formula & symmetry & system & functional & result \\
\hline
α-ferrous sulfate & Cmcm, orthorhombic & calculated at 300 K & r2SCAN+U & size of cubic forces relative to harmonic forces in per cent for classical thermal motion 13; 100 × τ$_{4ph}$⁻¹/τ$_{total}$⁻¹ for heat-carrying modes 11; wave-like tunneling share of κ$_{L}$ in percent 5 \\
Mg4AlSn & P4/mmm & - & r2SCAN & total DOS at the Fermi energy calculated with SOC 0.33 per eV per atom \\